compound, space group, system, theory, result
SrPtV2O8, No. 164, -, r2SCAN meta-GGA, stiffness coefficient c11 145 GPa; stiffness coefficient c12 78.5 GPa; stiffness coefficient c13 54.9 GPa; stiffness coefficient c33 106 GPa; stiffness coefficient c44 18.1 GPa; stiffness coefficient c14 17.3 GPa
KGd2CuSe4, No. 63, -, r2SCAN+rVV10, volume 25.7 Å³/atom
Rb3CrO4, No. 121, at the lattice parameters of K3CrO4, HSE06 hybrid DFT, calculated band gap Eg 2.53 eV
Sr2ZnBiP, P21/m, -, r2SCAN+rVV10, "K/G 1.73; longitudinal acoustic velocity 3.51 km/s; transverse speed of sound 2.00 km/s; mean sound velocity vm 2.23 km/s; Debye temperature TD 212 K; κL,min 0.43 W m⁻¹ K⁻¹"